Simulation summary

compound & space group & case & theory & result \\
\hline
Ba$_3$MgUS$_6$ & R-3c & 300 K & r²SCAN+rVV10 & phonon frequency at which cumulative κ$_{lat}$ reaches 50% of the total 35 cm-1; phonon frequency at which cumulative κ$_{lat}$ reaches 90% of the total 93 cm-1 \\
KSi & I4$_1$/acd & 300 K & DFT-r2SCAN & phonon frequency at which cumulative κ$_{lat}$ reaches 50% of the total 36 cm-1; phonon frequency at which cumulative κ$_{lat}$ reaches 90% of the total 98 cm-1 \\
MnCr2Se2S2 & F-43m & at 600 K & DFT-r2SCAN & phonon frequency at which cumulative κ$_{lat}$ reaches 50% of the total 44 cm-1; phonon frequency at which cumulative κ$_{lat}$ reaches 90% of the total 102 cm-1 \\
Ba$_2$FeNbO$_6$ & Fm-3m & 600 K & r²SCAN+U & phonon frequency at which cumulative κ$_{lat}$ reaches 50% of the total 86 cm-1; phonon frequency at which cumulative κ$_{lat}$ reaches 90% of the total 298 cm-1 \\
NaBa$_4$Sb$_3$O$_{12}$ & Im-3m & 300 K & DFT-r2SCAN & phonon frequency at which cumulative κ$_{lat}$ reaches 50% of the total 56 cm-1; phonon frequency at which cumulative κ$_{lat}$ reaches 90% of the total 208 cm-1 \\
PrSbO$_4$ & P2$_1$/c & 600 K & DFT-r2SCAN & phonon frequency at which cumulative κ$_{lat}$ reaches 50% of the total 59 cm-1; phonon frequency at which cumulative κ$_{lat}$ reaches 90% of the total 292 cm-1 \\
Sr3FeRhO6 & R-3c & at 300 K & r²SCAN+U & phonon frequency at which cumulative κ$_{lat}$ reaches 50% of the total 78 cm-1; phonon frequency at which cumulative κ$_{lat}$ reaches 90% of the total 237 cm-1 \\
LiEuPS$_4$ & I4$_1$/acd & 300 K & DFT-r2SCAN & phonon frequency at which cumulative κ$_{lat}$ reaches 50% of the total 24 cm-1; phonon frequency at which cumulative κ$_{lat}$ reaches 90% of the total 63 cm-1 \\
NiCo5O12 & P-1 & at 300 K & r²SCAN+U+rVV10 & phonon frequency at which cumulative κ$_{lat}$ reaches 50% of the total 147 cm-1; phonon frequency at which cumulative κ$_{lat}$ reaches 90% of the total 313 cm-1 \\
Ba$_3$Si$_6$O$_{12}$N$_2$ & P-3 & 300 K & DFT-r2SCAN & phonon frequency at which cumulative κ$_{lat}$ reaches 50% of the total 57 cm-1; phonon frequency at which cumulative κ$_{lat}$ reaches 90% of the total 458 cm-1 \\
Bi$_2$Cu$_5$B$_4$O$_{14}$ & P-1 & 300 K & DFT-r2SCAN & phonon frequency at which cumulative κ$_{lat}$ reaches 50% of the total 42 cm-1 \\
zinc-blende AlAs & F-43m & at 600 K & DFT-r2SCAN & phonon frequency at which cumulative κ$_{lat}$ reaches 50% of the total 80 cm-1; phonon frequency at which cumulative κ$_{lat}$ reaches 90% of the total 126 cm-1 \\
AgBO$_2$ & I-42d & 600 K & DFT-r2SCAN & phonon frequency at which cumulative κ$_{lat}$ reaches 50% of the total 96 cm-1; phonon frequency at which cumulative κ$_{lat}$ reaches 90% of the total 540 cm-1 \\
GeSb2Te4 & R3m & at 300 K & r²SCAN+rVV10 & phonon frequency at which cumulative κ$_{lat}$ reaches 50% of the total 35 cm-1; phonon frequency at which cumulative κ$_{lat}$ reaches 90% of the total 83 cm-1 \\
Li$_3$SbO$_4$ & P2/c & 300 K & DFT-r2SCAN & phonon frequency at which cumulative κ$_{lat}$ reaches 50% of the total 67 cm-1; phonon frequency at which cumulative κ$_{lat}$ reaches 90% of the total 187 cm-1 \\
CeEr$_3$S$_6$ & P2$_1$/m & 300 K & DFT-r2SCAN & phonon frequency at which cumulative κ$_{lat}$ reaches 50% of the total 42 cm-1; phonon frequency at which cumulative κ$_{lat}$ reaches 90% of the total 100 cm-1 \\
olivine-type NaEuGeO$_4$ & - & 300 K & DFT-r2SCAN & phonon frequency at which cumulative κ$_{lat}$ reaches 50% of the total 50 cm-1; phonon frequency at which cumulative κ$_{lat}$ reaches 90% of the total 123 cm-1 \\
Na$_5$Nd$_4$Si$_4$O$_{16}$F & I-4 & 300 K & DFT-r2SCAN & phonon frequency at which cumulative κ$_{lat}$ reaches 50% of the total 45 cm-1; phonon frequency at which cumulative κ$_{lat}$ reaches 90% of the total 313 cm-1 \\
CaCuF$_4$ & I4/mcm & 300 K & DFT-r2SCAN & phonon frequency at which cumulative κ$_{lat}$ reaches 50% of the total 60 cm-1; phonon frequency at which cumulative κ$_{lat}$ reaches 90% of the total 218 cm-1 \\
GeSb & C2/m & 300 K & r²SCAN+rVV10 & phonon frequency at which cumulative κ$_{lat}$ reaches 50% of the total 39 cm-1; phonon frequency at which cumulative κ$_{lat}$ reaches 90% of the total 76 cm-1 \\
YBO$_3$ & R-3c & 300 K & DFT-r2SCAN & phonon frequency at which cumulative κ$_{lat}$ reaches 50% of the total 82 cm-1; phonon frequency at which cumulative κ$_{lat}$ reaches 90% of the total 192 cm-1 \\
α-SnSe & - & 300 K & r²SCAN+rVV10 & phonon frequency at which cumulative κ$_{lat}$ reaches 50% of the total 39 cm-1; phonon frequency at which cumulative κ$_{lat}$ reaches 90% of the total 132 cm-1 \\
Sr$_3$Al$_2$WO$_9$ & P-3m1 & 600 K & DFT-r2SCAN & phonon frequency at which cumulative κ$_{lat}$ reaches 50% of the total 93 cm-1; phonon frequency at which cumulative κ$_{lat}$ reaches 90% of the total 371 cm-1 \\
KCrP$_2$S$_7$ & C2 & 300 K & DFT-r2SCAN & phonon frequency at which cumulative κ$_{lat}$ reaches 50% of the total 62 cm-1; phonon frequency at which cumulative κ$_{lat}$ reaches 90% of the total 260 cm-1 \\
Rb$_2$MoO$_3$(SeO$_3$) & Pnma & 300 K & DFT-r2SCAN & phonon frequency at which cumulative κ$_{lat}$ reaches 90% of the total 749 cm-1 \\
NaZnPO4 & P21/c & at 300 K & DFT-r2SCAN & phonon frequency at which cumulative κ$_{lat}$ reaches 50% of the total 42 cm-1 \\
hexagonal antiperovskite Ba$_3$SbN & - & 300 K & r²SCAN+rVV10 & phonon frequency at which cumulative κ$_{lat}$ reaches 50% of the total 45 cm-1; phonon frequency at which cumulative κ$_{lat}$ reaches 90% of the total 256 cm-1 \\
LiErP4O12 & C2/c & at 300 K & DFT-r2SCAN & phonon frequency at which cumulative κ$_{lat}$ reaches 50% of the total 53 cm-1; phonon frequency at which cumulative κ$_{lat}$ reaches 90% of the total 210 cm-1 \\
Sr$_2$CaS$_3$ & P-3m1 & 300 K & r²SCAN+rVV10 & phonon frequency at which cumulative κ$_{lat}$ reaches 50% of the total 69 cm-1; phonon frequency at which cumulative κ$_{lat}$ reaches 90% of the total 159 cm-1 \\
ZnIn$_2$GeN$_4$ & I-42m & 300 K & DFT-r2SCAN & phonon frequency at which cumulative κ$_{lat}$ reaches 50% of the total 69 cm-1; phonon frequency at which cumulative κ$_{lat}$ reaches 90% of the total 131 cm-1 \\
melilite-type Pr$_2$Be$_2$GeO$_7$ & - & 300 K & DFT-r2SCAN & phonon frequency at which cumulative κ$_{lat}$ reaches 50% of the total 55 cm-1; phonon frequency at which cumulative κ$_{lat}$ reaches 90% of the total 131 cm-1 \\
Sr$_3$P$_{14}$ & P2$_1$/c & 600 K & DFT-r2SCAN & phonon frequency at which cumulative κ$_{lat}$ reaches 50% of the total 34 cm-1; phonon frequency at which cumulative κ$_{lat}$ reaches 90% of the total 99 cm-1 \\